DFT results

With DFT-r2SCAN, we obtain for Ba3SrRhO6 (barium strontium rhodium oxide) in R-3c an isochoric heat capacity CV at T = 50 K of 57 J/(mol K), an isochoric heat capacity CV at T = 100 K of 125 J/(mol K), an isochoric heat capacity CV at T = 200 K of 205 J/(mol K), an isochoric heat capacity CV at T = 298 K of 238 J/(mol K), an isochoric heat capacity CV at T = 600 K of 264 J/(mol K) and an isochoric heat capacity CV at T = 1000 K of 271 J/(mol K).
Calculations on Al-substituted CoBi3 (10 of 24 Bi sites) with DFT-r2SCAN (remark: it fails the test of stability) yield a volume change on formation from the elements of 5.62 %, a formation energy relative to the pure elements of 0.1156 eV/atom and an energy relative to the lowest-energy decomposition products of 0.4020 eV/atom.
Calculations on WNiP (tungsten nickel phosphide) in P-62m ([0001] axis strained uniaxially by -3.6%) with PBEsol+DMFT yield a Sommerfeld coefficient of 5.280 mJ/(mol K²).
With PBEsol+DMFT, we obtain for the Pt-Co compound Pt7Co in Fm-3m (constrained to the Ru7Co lattice) a Sommerfeld coefficient of 76.616 mJ/(mol K²).